Computed values

1. cristobalite-type boron arsenate, pressurized to 2.5 GPa: HSE06+D3(BJ) computed smallest direct gap 6.779 eV
2. Cs4IBr3 [P4/mmm]: an optimally tuned hybrid (PBE-based, with a spin-orbit correction) computed excess of the least direct gap over the band gap, by the optimally tuned hybrid 0.00 eV
3. sodium cyanate [No. 43]: PBE computed least direct gap 4.54 eV
4. Li$_2$GaAlO$_4$ [No. 7]: the Bethe-Salpeter equation (on r2SCAN's bands) binding energy of the lowest singlet exciton by the Bethe-Salpeter equation 0.679 eV, height of the first bright exciton above the lowest singlet 0.000 meV, separation of the lowest singlet from the first that isn't dark 0.000 meV, total oscillator strength of the first bright exciton 1.95 per nm³, best-polarised oscillator strength of the first bright exciton 5.8 per nm³, height of the lowest singlet exciton above the lowest triplet 177.1 meV
5. N$_2$S$_3$O [No. 1]: r2SCAN+D4 energy above competing phases 407 meV/atom
6. Ge$_2$SiTe$_3$ [No. 156]: r2SCAN density 5.67 g/cm³, cohesive energy 3.14 eV/atom
7. Y$_2$MgGe$_2$ [No. 127]: PBE volume 23 Å³/atom
8. GaAl$_3$PSb$_2$As [No. 6]: PBE+D4 volume 25 Å³/atom
9. spinel dicobalt silicate: PBEsol+DMFT at 600 K magnetic ions' share of the states at the poorer edge of the gap by DMFT, taken as 0 if there is no gap or a wide band sets it 91 %, mean lasting moment of the Co atoms by DMFT 2.9 μB
10. MgHf$_3$S$_6$ [No. 12]: PBEsol density 6.25 g/cm³, states at Fermi level 0.33 per eV per atom
11. InReO4F2 [P-1]: r2SCAN+rVV10 volume 15 Å³/atom
12. ordered ScAl$_{0.5}$In$_{2.5}$ [No. 139]: PET-OMAD-S (machine-learned potential) volume 21 Å³/atom
13. lanthanum pyrosilicate [No. 12]: r2SCAN density 4.58 g/cm³, energy above competing phases 62 meV/atom, cohesive energy 6.80 eV/atom; vs experimental value: La2Si2O7 (type G (pseudo-orthorhombic, P21/n), P21/c): density 4.71 g/cm³ (powder, X-ray density)
14. NbFeB [P-62m]: r2SCAN largest atomic moment 1.82 μB, magnetisation 0.13 T, size of the spin polarisation at Fermi level 28 %, lead of parallel spins over the best other order -128 meV per magnetic atom
15. GaRhO$_3$ [No. 160], temperature: 300: Boltzmann equation in r2SCAN mean lattice thermal conductivity in r2SCAN at 300 K 64.7 W/(m K), lattice thermal conductivity in its worst direction at 300 K by the Boltzmann equation in r2SCAN 37.36 W/(m K), ratio of the best direction's lattice thermal conductivity to the worst's at 300 K by the Boltzmann equation in r2SCAN 2.10, mean width of the phonons, as a share of their frequency, at 300 K by the Boltzmann equation in r2SCAN 0.6 %, share of the lattice thermal conductivity that is tunnelling between modes at 300 K by the Boltzmann equation in r2SCAN 0.0 %
16. Ti$_5$Bi$_3$ [No. 193]: PBEsol (remark: the magnetic order is undecided) largest atomic moment 0.29 μB, magnetisation 0.08 T, size of the spin polarisation at Fermi level 15 %, lead of parallel spins over the best other order 2 meV per magnetic atom
17. Ba in 6 nm of Ga24In12N36: VASP (PBE+U) level above the valence edge 0.9872 eV, barrier to electron capture 0.228 eV, log10 of the SRH lifetime -7.19 s, internal quantum efficiency at 1000 A/cm² 45.0 %
18. MnCrTeO$_6$ [No. 7]: a test of r2SCAN+U's magnetic order (no splitting calculated) mean altermagnetic splitting in HSE06 0.000 eV
19. AgVF7 [P21/m]: r2SCAN+U largest atomic moment 0.47 μB, magnetisation 0.00 T, lead of parallel spins over the best other order -86 meV per magnetic atom
20. PbNbS$_2$ [No. 194]: r2SCAN share of sunlight that a flat surface absorbs 54 %, plasmonic quality −ε1/ε2 at 633 nm 0.00, reflectance at 633 nm 33 %
21. Sb$_2$O$_2$(SO$_4$) [No. 15]: the Bethe-Salpeter equation (on r2SCAN's bands) binding energy of the lowest singlet exciton by the Bethe-Salpeter equation 0.783 eV, height of the first bright exciton above the lowest singlet 0.000 meV, separation of the lowest singlet from the first that isn't dark 0.000 meV, total oscillator strength of the first bright exciton 4.25 per nm³, best-polarised oscillator strength of the first bright exciton 12.8 per nm³, height of the lowest singlet exciton above the lowest triplet 582.5 meV
22. GdRh$_2$BeSi [No. 107]: r2SCAN energy of formation -0.9 eV/atom
23. magnesium-doped CuAlO$_2$ containing 50 mol% CuGaO$_2$, with a dopant concentration of 10^20.14 cm⁻³, after growth in 10^−2 bar of hydrogen at 900 °C, copper share 1 and anion share 0.7 followed by annealing at 600 °C: our DFT code (r2SCAN) (remark: hydrogen from H2 or its compound with the anion, whichever gives it the lower chemical potential) log10 of the holes per cm³ 19.28, log10 of the compensating charge per cm³ 13.49
24. SbBN$_2$ [No. 187]: optB86b-vdW computed band gap 0.0 eV